First-principles data

VPO<sub>4</sub> (Pnma, #62) by r2SCAN+U => total magnetic moment 0.00 μB per formula unit
La<sub>5</sub>Cu<sub>5</sub>O<sub>13</sub> (P4/m, #83) by DFT (r2SCAN) => total spin moment 0.00 μB/formula unit
ZrNbC2 (P4/nmm) by DFT (r2SCAN) => magnetic moment 0.00 μB per formula unit
MnNi<sub>3</sub>Ga (I4/m, #87) by DFT (r2SCAN) => net magnetic moment 4.61 μB per formula unit
CoNb3Te8 (P-6m2) by r2SCAN+rVV10 => total magnetic moment per formula unit 0.87 μB
Th<sub>3</sub>Cu<sub>4</sub>Sn<sub>4</sub> (Immm, #71) by DFT-PBEsol => magnetic moment per formula unit 0.00 μB
LiCuFeF6 (C2) by DFT (r2SCAN) => magnetic moment 0.00 μB per formula unit
Nb2WO7F (Cmmm) by r2SCAN+rVV10 => magnetic moment 0.00 μB/formula unit
YZrRh<sub>2</sub> (Fm-3m, #225) by DFT (r2SCAN) => magnetic moment 0.00 μB/formula unit
Ti<sub>4</sub>MoRe<sub>5</sub> (P4/mmm, #123) by DFT (r2SCAN) => total magnetic moment per formula unit 0.00 μB
Ba<sub>4</sub>CuScHf<sub>2</sub>O<sub>9</sub>Te (P4/nmm, #129) by DFT (r2SCAN) => magnetic moment 0.00 μB/formula unit
PbMn<sub>2</sub>Cl<sub>6</sub> (P-31m, #162) by EV93 (remark: other calculations of this phase find no net moment) => total spin moment per formula unit 10.00 μB
TaCrAlC (P63mc) by DFT (r2SCAN) => magnetic moment per formula unit 0.00 μB
La<sub>2</sub>Au<sub>3</sub>Al<sub>5</sub> (Ibam, #72) by DFT-PBEsol => total magnetic moment per formula unit 0.00 μB
MoOS (F-43m, #216) by SCAN (remark: another spin order may be lower) => net magnetic moment 2.00 μB per formula unit
YMoO<sub>3</sub> (Pnma, #62) by r2SCANh => magnetic moment 0.00 μB/formula unit